Computed values

Crystal, Space group, Functional, Formation enthalpy [eV per atom]
CrO6Sb3, C2, r2SCAN+U, -1.4